Calculated properties

GaAl$_2$P$_3$ in Cc, monoclinic; GFN1-xTB (tight binding); cell volume (24 atoms) 522.0 Å³